NiZnSn (space group F-43m)
functional: DFT (r2SCAN)
CIE L*: 74
CIELAB a* (+ red, − green): 9
CIELAB yellow-blue coordinate b*: -6
C*: 11

Sr2Pd5Cu2Bi (space group P4/mbm)
functional: DFT (r2SCAN)
CIE L*: 79
CIELAB a* (+ red, − green): 0.00
CIELAB yellow-blue coordinate b*: 3
C*: 3

TiWFe4 (space group F-43m)
functional: DFT (r2SCAN)
CIE L*: 82
CIELAB a* (+ red, − green): -1
CIELAB yellow-blue coordinate b*: 3
C*: 3

La3Ag4P4O2 (space group I4/mmm)
functional: DFT (r2SCAN)
CIE L*: 67
CIELAB a* (+ red, − green): 2
CIELAB yellow-blue coordinate b*: -9
C*: 9

CaScMgIn (space group F-43m)
functional: DFT (r2SCAN)
CIE L*: 75
CIELAB a* (+ red, − green): 4
CIELAB yellow-blue coordinate b*: 0.00
C*: 4

LaAuZn2 (space group Cmcm)
functional: DFT (r2SCAN)
CIE L*: 82
CIELAB a* (+ red, − green): -5
CIELAB yellow-blue coordinate b*: 4
C*: 7

CaAg2SnSe4 (space group Imma)
functional: DFT (r2SCAN)
CIE L*: 64
CIELAB a* (+ red, − green): -3
CIELAB yellow-blue coordinate b*: 4
C*: 5

MgPdPt (space group Pm)
functional: DFT (r2SCAN)
CIE L*: 82
CIELAB a* (+ red, − green): 3
CIELAB yellow-blue coordinate b*: 6
C*: 6